optPBE-vdW run on Hf4CoAg intermetallic (P4/mmm) finished: unit cell volume (6 atoms) = 115.6 Å³
GFN1-xTB (tight binding) run on 3R-MoS2 (R3m) (remark: doubtful: it relaxed to a cell whose proportions differ from the given one's by over 8%) finished: unit cell volume (hexagonal axes, 9 atoms) = 160.1 Å³
DFT (r2SCAN) run on copper indium selenide CuInSe2 (P3m1) finished: unit cell volume = 98.47 Å³, number of atoms in the cell = 4
DFT (r2SCAN) run on V2WCr (Immm) finished: unit cell volume = 107.0 Å³, number of formula units Z = 2
Stillinger-Weber (force field) run on Zn5S4Se (I-4) finished: unit cell volume = 411.7 Å³, number of formula units Z = 2
MACE-MPA-0 (machine-learned potential) run on RuRhCo2Al4 intermetallic (Pmm2) finished: unit cell volume (16 atoms) = 202.2 Å³
MS2 run on CsLiCdS2 (P3m1) finished: unit cell volume (Z = 1) = 130.2 Å³
DFT (r2SCAN) run on Mn2Pd4InSb (R-3m) finished: unit cell volume (hexagonal axes, Z = 3) = 393.4 Å³
OFR2 run on HfTaAl2 (P4/mmm) finished: unit cell volume = 69.04 Å³, number of atoms in the cell = 4
DFT (r2SCAN) run on Ga2PN (Pmc2_1) finished: unit cell volume (8 atoms) = 123.1 Å³
PET-OMAD-S (machine-learned potential) run on Hf3Si4C2Ge5 (R3m) finished: unit cell volume (hexagonal axes, 42 atoms) = 774.3 Å³
DFT (PBEsol) run on NiAs-type VS finished: unit cell volume (Z = 2) = 51.07 Å³, volume per atom = 12.77 Å³
r2SCAN+rVV10 run on Si2(CN2)N2 (C2) finished: unit cell volume = 355.6 Å³, number of formula units Z = 4
DFT (r2SCAN) run on lanthanum gold silicide LaAu4Si2 (Cmmm) finished: unit cell volume = 267.4 Å³, number of formula units Z = 2, volume per atom = 19.10 Å³
DFT (PBEsol) run on magnesium lead tin selenide Mg2PbSnSe4 (P2/m) finished: unit cell volume = 192.0 Å³, number of atoms in the cell = 8
PET-OMAD-S (machine-learned potential) run on open-framework Si (Si24) finished: unit cell volume (24 atoms) = 517.3 Å³